Computed values

With r2SCAN+rVV10, we obtain for K2NaP (space group P6_3/mmc) a Vzz at the K nucleus of -0.91 ×10²¹ V/m², a K quadrupolar asymmetry parameter ηQ of 0.00, an unsigned quadrupole coupling constant (QCC) of K of 1.32 MHz, a highest K NQR frequency of 0.660 MHz, a Vzz at the Na nucleus of 2.15 ×10²¹ V/m² and a Na quadrupolar asymmetry parameter ηQ of 0.00.
With DFT-r2SCAN, we obtain for C15 PrFe2 (space group Fd-3m) a Vzz at the Pr nucleus of 0.00 ×10²¹ V/m², a Vzz at the Fe nucleus of -6.58 ×10²¹ V/m² and a Fe quadrupolar asymmetry parameter ηQ of 0.00.
With r2SCAN+rVV10, we obtain for Br3Ca3P (space group I4_132) a Vzz at the Ca nucleus of 1.60 ×10²¹ V/m², a Ca quadrupolar asymmetry parameter ηQ of 0.68, an unsigned quadrupole coupling constant (QCC) of Ca of 1.58 MHz, a highest Ca NQR frequency of 0.321 MHz, a Vzz at the P nucleus of 0.31 ×10²¹ V/m² and a P quadrupolar asymmetry parameter ηQ of 0.00.
With r2SCAN+rVV10, we obtain for TlGaHfBr6 (space group P-31c) a Vzz at the Tl nucleus of 2.20 ×10²¹ V/m², a Tl quadrupolar asymmetry parameter ηQ of 0.00, a Vzz at the Ga nucleus of 0.81 ×10²¹ V/m², a Ga quadrupolar asymmetry parameter ηQ of 0.00, an unsigned quadrupole coupling constant (QCC) of Ga of 3.34 MHz and a highest Ga NQR frequency of 1.67 MHz.
Calculations on Pd3SnSr3 (space group Cmcm) with DFT-r2SCAN yield a Vzz at the Sn nucleus of -3.48 ×10²¹ V/m² and a Sn quadrupolar asymmetry parameter ηQ of 0.08.
Calculations on In3Sr4Zn (space group P4/mmm) with DFT-r2SCAN yield a Vzz at the Zn nucleus of 1.33 ×10²¹ V/m², a Zn quadrupolar asymmetry parameter ηQ of 0.00, an unsigned quadrupole coupling constant (QCC) of Zn of 3.93 MHz and a highest Zn NQR frequency of 1.18 MHz.
With r2SCAN+rVV10, we obtain for Br7IZr3 (space group P3m1) a Vzz at the Zr nucleus of -4.21 ×10²¹ V/m², a Zr quadrupolar asymmetry parameter ηQ of 0.02, an unsigned quadrupole coupling constant (QCC) of Zr of 17.9 MHz, a highest Zr NQR frequency of 5.38 MHz, a Vzz at the I nucleus of 11.3 ×10²¹ V/m² and an I quadrupolar asymmetry parameter ηQ of 0.00.
With DFT-r2SCAN, we obtain for TlAgHfSeS2 (space group P21/m) a Vzz at the Tl nucleus of -6.65 ×10²¹ V/m², a Tl quadrupolar asymmetry parameter ηQ of 0.61, a Vzz at the Ag nucleus of -1.82 ×10²¹ V/m², an Ag quadrupolar asymmetry parameter ηQ of 0.86, a Vzz at the Hf nucleus of 8.95 ×10²¹ V/m² and a Hf quadrupolar asymmetry parameter ηQ of 0.72.
With DFT-r2SCAN, we obtain for Al3CrSn2Y3 (space group P-62m) a Vzz at the Al nucleus of -2.43 ×10²¹ V/m², an Al quadrupolar asymmetry parameter ηQ of 0.05, an unsigned quadrupole coupling constant (QCC) of Al of 8.60 MHz, a highest Al NQR frequency of 2.58 MHz, a Vzz at the Sn nucleus of -12.7 ×10²¹ V/m² and a Sn quadrupolar asymmetry parameter ηQ of 0.00.
Calculations on CNSbSc3 (space group P-3m1) with DFT-r2SCAN yield a Vzz at the C nucleus of 0.86 ×10²¹ V/m², a C quadrupolar asymmetry parameter ηQ of 0.00, a Vzz at the Sb nucleus of -36.8 ×10²¹ V/m², a Sb quadrupolar asymmetry parameter ηQ of 0.00, an unsigned quadrupole coupling constant (QCC) of Sb of 483 MHz and a highest Sb NQR frequency of 145 MHz.
Calculations on GaIn5Sn (space group Imma) with DFT-r2SCAN yield a Vzz at the Ga nucleus of 4.12 ×10²¹ V/m², a Ga quadrupolar asymmetry parameter ηQ of 0.87, an unsigned quadrupole coupling constant (QCC) of Ga of 17.0 MHz, a highest Ga NQR frequency of 9.53 MHz, a Vzz at the Sn nucleus of 3.24 ×10²¹ V/m² and a Sn quadrupolar asymmetry parameter ηQ of 0.07.
With r2SCAN+rVV10, we obtain for Br6F2Os (space group P2_1/c) a Vzz at the F nucleus of 11.6 ×10²¹ V/m² and a F quadrupolar asymmetry parameter ηQ of 0.08.
Calculations on Mg4Pd2Y (space group P4_2/mnm) with DFT-r2SCAN yield a Vzz at the Y nucleus of 8.99 ×10²¹ V/m², an Y quadrupolar asymmetry parameter ηQ of 0.08, a Vzz at the Mg nucleus of -1.23 ×10²¹ V/m², a Mg quadrupolar asymmetry parameter ηQ of 0.47, an unsigned quadrupole coupling constant (QCC) of Mg of 5.94 MHz and a highest Mg NQR frequency of 1.71 MHz.
Calculations on Ge4La3Ni2Rh2 (space group Immm) with DFT-r2SCAN yield a Vzz at the Ni nucleus of 0.88 ×10²¹ V/m², a Ni quadrupolar asymmetry parameter ηQ of 0.22, an unsigned quadrupole coupling constant (QCC) of Ni of 3.45 MHz, a highest Ni NQR frequency of 1.74 MHz, a Vzz at the Rh nucleus of 12.6 ×10²¹ V/m² and a Rh quadrupolar asymmetry parameter ηQ of 0.03.
Calculations on Ti2Al4C5 (space group R-3m) with DFT-r2SCAN yield a Vzz at the Ti nucleus of 0.03 ×10²¹ V/m².
Calculations on FePd9Sb2 (space group P4/mmm) with DFT-r2SCAN yield a Vzz at the Fe nucleus of -0.44 ×10²¹ V/m², a Fe quadrupolar asymmetry parameter ηQ of 0.00, a Vzz at the Sb nucleus of 0.66 ×10²¹ V/m², a Sb quadrupolar asymmetry parameter ηQ of 0.00, an unsigned quadrupole coupling constant (QCC) of Sb of 8.73 MHz and a highest Sb NQR frequency of 2.62 MHz.